Computed values

- HfSiSe (No. 129): DFT-PBEsol cell volume V (Z = 2) 105.2 Å³, volume per atom 17.54 Å³
- GaAlB2N4 (No. 160): MACE-MPA-0 (machine-learned potential) cell volume V (hexagonal axes) 201.7 Å³, number of atoms in the cell 24
- SrZrCl6 (No. 148): r2SCAN+rVV10 cell volume V (hexagonal axes) 671.5 Å³, number of atoms in the cell 24
- Mn3Fe4 (No. 12): MEAM (force field) cell volume V 167.6 Å³, number of atoms in the cell 14
- WReSe4 (No. 187): PBE+D3(BJ) cell volume V (Z = 1) 116.9 Å³
- RbZnP (No. 194): DFT-r2SCAN cell volume V (Z = 2) 156.7 Å³
- SrCu2GeSe4 (No. 152): r2SCAN+rVV10 cell volume V 567.8 Å³, number of formula units Z 3
- Bi3AsS3 (P21/m): r2SCAN+rVV10 cell volume V (Z = 2) 379.3 Å³